| Formula | Symmetry | Functional | Highest polar longitudinal frequency [cm-1] |
|---|---|---|---|
| Ba4O3F2 | C2/m | DFT-r2SCAN | 411 |
| brucite Mg(OH)2 | P-3m1 | r²SCAN and r²SCAN+rVV10 | 3844 |
| Y3CuGeS7 | P63 | DFT-r2SCAN | 436 |
| SrAg2SnSeS3 | P1 | r²SCAN and r²SCAN+rVV10 | 370 |
| MoF3 | R-3c | r²SCAN+U and HSE06 | 633 |
| ZnCo2O4 | Fd-3m | r²SCAN+U | 724 |
| cerium phosphate | P2_1/c | r²SCAN+U and HSE06 | 1169 |
| Ba3Ge6O9N4 | P3 | DFT-r2SCAN | 892 |
| Sc2CF2 | P-3m1 | r²SCAN and r²SCAN+rVV10 | 704 |
| ZnInGaTe4 | I-4 | r²SCAN and r²SCAN+rVV10 | 222 |
| potassium pyrosulfate | C2/c | DFT-r2SCAN | 1343 |